- Pb4Zr3TiO12 in P1: r²SCAN phonon entropy Sph(50 K) 78 J/(mol K), phonon entropy Sph(100 K) 190 J/(mol K), phonon entropy Sph(200 K) 388 J/(mol K), phonon entropy Sph(298 K) 542 J/(mol K), phonon entropy Sph(600 K) 856 J/(mol K), phonon entropy Sph(1000 K) 1102 J/(mol K)
- CsTiI3 in C2/c: r2SCAN+U+rVV10 phonon entropy Sph(50 K) 68.5 J/(mol K), phonon entropy Sph(100 K) 134.5 J/(mol K), phonon entropy Sph(200 K) 213.5 J/(mol K), phonon entropy Sph(298 K) 262.0 J/(mol K), phonon entropy Sph(600 K) 348.0 J/(mol K), phonon entropy Sph(1000 K) 411.5 J/(mol K)
- Na2S2O3 in P2_1/c: r²SCAN phonon entropy Sph(50 K) 16.1 J/(mol K), phonon entropy Sph(100 K) 53.9 J/(mol K), phonon entropy Sph(200 K) 119.0 J/(mol K), phonon entropy Sph(298 K) 167.3 J/(mol K), phonon entropy Sph(600 K) 269.5 J/(mol K), phonon entropy Sph(1000 K) 352.8 J/(mol K) [lab value: standard entropy 155 J/(mol K) (298 K)]
- Sr2CuSi2O7 in P-421m: r²SCAN phonon entropy Sph(50 K) 25 J/(mol K), phonon entropy Sph(100 K) 77 J/(mol K), phonon entropy Sph(200 K) 174 J/(mol K), phonon entropy Sph(298 K) 252 J/(mol K), phonon entropy Sph(600 K) 424 J/(mol K), phonon entropy Sph(1000 K) 565 J/(mol K)
- La2Cu2O5 in P4_2/m: r²SCAN phonon entropy Sph(50 K) 13.5 J/(mol K), phonon entropy Sph(100 K) 53.1 J/(mol K), phonon entropy Sph(200 K) 137.7 J/(mol K), phonon entropy Sph(298 K) 206.1 J/(mol K), phonon entropy Sph(600 K) 348.3 J/(mol K), phonon entropy Sph(1000 K) 459.9 J/(mol K)
- Ta4AlC3 in P63/mmc: r²SCAN phonon entropy Sph(50 K) 11.2 J/(mol K), phonon entropy Sph(100 K) 49.6 J/(mol K), phonon entropy Sph(200 K) 120.8 J/(mol K), phonon entropy Sph(298 K) 176.8 J/(mol K), phonon entropy Sph(600 K) 296.8 J/(mol K), phonon entropy Sph(1000 K) 393.6 J/(mol K)
- LaInTeO6 in P-31c: r²SCAN phonon entropy Sph(50 K) 16.2 J/(mol K), phonon entropy Sph(100 K) 52.2 J/(mol K), phonon entropy Sph(200 K) 125.1 J/(mol K), phonon entropy Sph(298 K) 186.3 J/(mol K), phonon entropy Sph(600 K) 321.3 J/(mol K), phonon entropy Sph(1000 K) 430.2 J/(mol K)
- CaBe2Ge2-type YIr2Si2: r²SCAN phonon entropy Sph(50 K) 15.5 J/(mol K), phonon entropy Sph(100 K) 49.5 J/(mol K), phonon entropy Sph(200 K) 108.5 J/(mol K), phonon entropy Sph(298 K) 151.0 J/(mol K), phonon entropy Sph(600 K) 233.5 J/(mol K), phonon entropy Sph(1000 K) 296.5 J/(mol K)
- AgAuAl2Te4 in I-4: r2SCAN+rVV10 phonon entropy Sph(50 K) 76.8 J/(mol K), phonon entropy Sph(100 K) 157.6 J/(mol K), phonon entropy Sph(200 K) 268.8 J/(mol K), phonon entropy Sph(298 K) 341.6 J/(mol K), phonon entropy Sph(600 K) 477.6 J/(mol K), phonon entropy Sph(1000 K) 578.4 J/(mol K)
- Sc2VO4(AsO4) in I-4m2: r²SCAN phonon entropy Sph(50 K) 8 J/(mol K), phonon entropy Sph(100 K) 44 J/(mol K), phonon entropy Sph(200 K) 136 J/(mol K), phonon entropy Sph(298 K) 214 J/(mol K), phonon entropy Sph(600 K) 386 J/(mol K), phonon entropy Sph(1000 K) 529 J/(mol K)
- Y2NiPdO6 in P2_1/c: r2SCAN+U phonon entropy Sph(50 K) 9 J/(mol K), phonon entropy Sph(100 K) 42 J/(mol K), phonon entropy Sph(200 K) 121 J/(mol K), phonon entropy Sph(298 K) 191 J/(mol K), phonon entropy Sph(600 K) 343 J/(mol K), phonon entropy Sph(1000 K) 465 J/(mol K)
- BaMn2AsP in I4mm: r²SCAN phonon entropy Sph(50 K) 21.5 J/(mol K), phonon entropy Sph(100 K) 62.5 J/(mol K), phonon entropy Sph(200 K) 129.0 J/(mol K), phonon entropy Sph(298 K) 174.5 J/(mol K), phonon entropy Sph(600 K) 259.0 J/(mol K), phonon entropy Sph(1000 K) 322.0 J/(mol K)
- BaCo2(PO4)2 in R-3: r2SCAN+U phonon entropy Sph(50 K) 18 J/(mol K), phonon entropy Sph(100 K) 62 J/(mol K), phonon entropy Sph(200 K) 156 J/(mol K), phonon entropy Sph(298 K) 237 J/(mol K), phonon entropy Sph(600 K) 416 J/(mol K), phonon entropy Sph(1000 K) 568 J/(mol K)
- AgBiP2Se6 in R-3: r2SCAN+rVV10 phonon entropy Sph(50 K) 82 J/(mol K), phonon entropy Sph(100 K) 179 J/(mol K), phonon entropy Sph(200 K) 313 J/(mol K), phonon entropy Sph(298 K) 402 J/(mol K), phonon entropy Sph(600 K) 569 J/(mol K), phonon entropy Sph(1000 K) 695 J/(mol K)
- Ca2Cu in Pnma: r2SCAN+rVV10 phonon entropy Sph(50 K) 14.1 J/(mol K), phonon entropy Sph(100 K) 44.1 J/(mol K), phonon entropy Sph(200 K) 88.5 J/(mol K), phonon entropy Sph(298 K) 116.7 J/(mol K), phonon entropy Sph(600 K) 168.0 J/(mol K), phonon entropy Sph(1000 K) 206.1 J/(mol K)
- K2CuTaSe4 in Fddd: r2SCAN+rVV10 phonon entropy Sph(50 K) 61.6 J/(mol K), phonon entropy Sph(100 K) 145.6 J/(mol K), phonon entropy Sph(200 K) 261.6 J/(mol K), phonon entropy Sph(298 K) 336.8 J/(mol K), phonon entropy Sph(600 K) 472.8 J/(mol K), phonon entropy Sph(1000 K) 573.6 J/(mol K)